DFT results

strontium iron plutonium oxide SrFePuO6 (P-31c) by r2SCAN+U → hull distance 72 meV atom⁻¹, crystal density 6.08 g/cm3, ΔE_f with SOC -2.554 eV/atom
strontium iron arsenide SrFe2As2 (I4/mmm) by r²SCAN → avg. Bader charge (Sr) 1.45 e, avg. Bader charge (Fe) 0.50 e, avg. Bader charge (As) -1.22 e
Sc6BiP2Se3 (C2/m) by r²SCAN → reflectance trough wavelength 580 nm, reflectance at the dip minimum 31 %
lanthanum palladium silver arsenide La2Pd4AgAs3 (P-4m2) by r²SCAN → cell volume per atom 20 Å³/atom
cesium cadmium phosphide Cs4CdP2 (R-3m) by r2SCAN+rVV10 → EFG tensor eigenvalue V_zz for Cd -33.4 ×10²¹ V/m², Cd-site field-gradient asymmetry parameter 0.00, EFG tensor eigenvalue V_zz for P 3.98 ×10²¹ V/m², P-site field-gradient asymmetry parameter 0.00
TiAl3(101) [I4/mmm]/Sr3GeO(100) [Pnma] interface by r2SCAN+rVV10 → shortest nearest-neighbor distance across the interface 1.82 angstrom, interface dipole 2.12 eV
Hf2Zr2C2SeS (P-6m2), P-6m2 order with 32% unlike pairs by DFT-LDA → calculated VBM–CBM gap 0.0 eV
zinc nickel hafnium oxide ZnNiHfO4 (Imma) by r2SCAN+U → largest magnetic moment from the spin density integrated over an atomic sphere 1.69 μB, E(best non-AM order) − E(best AM order) -9.4 meV per magnetic atom